Calculations on a Pt(111)/Sr-ended orthorhombic perovskite-type SrHfO3(010) stack with r2SCAN+rVV10 (remark: this method failed a lab check: a work of adhesion's change between two substrates) yield a work of separation W_sep of 1.09 J/m2, a work of adhesion (lesser of the work of separation and twice the metal surface energy) of 1.09 J/m2 and an equilibrium contact angle of 119 °.

Calculations on Ti(10-11) on top of MgGeAs2(110) with r2SCAN+rVV10 (remark: this method failed a lab check: work of separation) yield a work of separation W_sep of 2.91 J/m2.

With r2SCAN+rVV10, we obtain for AlNbO4(001) on top of InGaAs2(001) [zincblende (100)] a work of separation W_sep of 0.478 J/m2, a minimum distance across the interface d_min of 2.02 angstrom and an interface dipole potential step ΔV of -0.766 eV.

With r2SCAN+rVV10, we obtain for Fm-3m CaSe(100) on P4/nmm LaSF(001) a work of separation W_sep of 1.14 J/m2, a minimum distance across the interface d_min of 2.73 angstrom and an interface dipole potential step ΔV of -1.15 eV.